Simulation summary

Task: estimate the PBEsol result for B$_6$Sb$_5$As (space group Cm).
Answer: H$_V$ (empirical estimate) 13.71 GPa, v$_L$ (polycrystal) 6.196 km/s, transverse elastic wave velocity in the polycrystal 3.879 km/s and Debye temperature from elastic wave velocities 493.1 K

Task: estimate the LDA result for MgGeN$_2$ (magnesium germanium nitride) (space group R3m).
Answer: softest optical mode frequency at q = 0 (negative if unstable) 150.9 cm-1